DFT results

At the r2SCAN level, La2Rh4CuSn3 in P-4m2 shows a volume of 21 Å³/atom. According to PBEsol, TaMo$_2$Pt in P4$_2$/mmc, No. 131 has a lowest optical phonon frequency at Γ (imaginary shown as negative) of 40.71 cm^-1. According to PET-MAD-S 1.6 (machine-learned potential), ordered PbS$_{0.25}$Se$_{0.25}$Te$_{0.5}$ in C2/m, No. 12 has a G$_{VRH}$ of 22.11 GPa, a Young's modulus E in the Hill approximation of 56.95 GPa, a Poisson's ratio (Voigt–Reuss–Hill average) of 0.288, a longitudinal sound speed in the polycrystalline material of 3.072 km s⁻¹, a speed of sound (shear waves, polycrystal) of 1.677 km s⁻¹ and a Debye temperature (elastic) of 176.2 K. According to r2SCAN with HSE06 band edges, Co on Zn's site in ZnPtF6 in R-3 (in the growth that favours it most) (remark: further charges may be stable) has a formation energy in the +1 charge state with the Fermi level at the valence band maximum of -1.39 eV and a formation energy in the 0 charge state with the Fermi level at the valence band maximum of -0.10 eV. At the r2SCAN level, YCoC2 in Amm2 shows a volume of 12 Å³/atom. At the r2SCAN level, RbAlBP$_2$O$_8$(OH) in P2$_1$/c, No. 14 shows an average volume of rubidium atoms by Bader partitioning of 26.5 Å3, an average volume of aluminum atoms by Bader partitioning of 3.2 Å3, an average volume of hydrogen atoms by Bader partitioning of 3.0 Å3, an average volume of boron atoms by Bader partitioning of 1.1 Å3, an average volume of phosphorus atoms by Bader partitioning of 2.7 Å3 and an average volume of oxygen atoms by Bader partitioning of 15.2 Å3. According to r2SCAN+U and HSE06, Zn$_2$MnF$_6$ in R3, No. 146 has a max. thickness-shear k² of 2.0 %, a maximum e$_{31}$,f of 0.31 C/m2 and a maximum piezoelectric energy-harvesting figure of merit (FOM) of 1.8 GPa. At the HSE06 level, Rb2SiTe3O12 in R-3m shows a calculated E$_g$^dir of 2.91 eV, a bandgap calculated with spin–orbit coupling (SOC) of 2.76 eV and a calculated direct band gap with SOC of 2.92 eV. According to r2SCAN, crystalline TiAlC2 on amorphous Al2O3 with 4.5 O/nm² between them (remark: a learned potential made the glass; this method failed its lab check) has a WF_eff of 3.881 eV. At the r2SCAN level, MgAu$_2$In$_2$ in Pmmn, No. 59 shows a C11 of 126 GPa, a C12 of 47.2 GPa, a C13 of 61.8 GPa, a C22 of 125 GPa, a C23 of 72.8 GPa and a C33 of 110 GPa. At the HSE06, as a correction to r2SCAN+rVV10 level, GaTi$_2$VO$_8$ (010) in Cmce, No. 64 shows a surface HSE06-calculated ionization energy (IE) of 8.24 eV and a surface HSE06 electron affinity of 5.81 eV. According to r2SCAN, Ca$_2$Au$_7$Al$_3$ in P2/m, No. 10 has a compression modulus of 102 GPa.